Calculations on Cu5LiCs2Se6 in #134 (wavelength: 555, thickness: 200) with DFT-PBEsol yield a least plasma energy over polarisations of 2.05 eV, a ratio of the second-greatest to the greatest of the three principal plasma energies of 1, a reflectance at 555 nm of 8 %, a plasmonic quality −ε1/ε2 at 555 nm of 0.00, a lightness L* of 37 and a redness a* of 19.

With r2SCAN+rVV10, we obtain for MgH2F14As2 in #2 a mean Bader charge (Mg) of 1.81 e, a mean Bader charge (As) of 3.27 e, a mean Bader charge (H) of 0.77 e and a mean Bader charge (F) of -0.71 e.

With DFT (r2SCAN), we obtain for In4Mg2Ba3 in #12 a colour CIELAB (L*) of 76, a colour CIELAB (a*) of 1, a colour CIELAB (b*) of -1 and a colour CIELAB (C*) of 2.

With r2SCAN+rVV10 with HSE06 band edges, we obtain for a CoSi2(110) contact on Ta3N5(001) (remark: this method failed a lab check: a barrier's change between two metals on one substrate) an electron barrier of 1.07 eV and a hole barrier of 1.16 eV.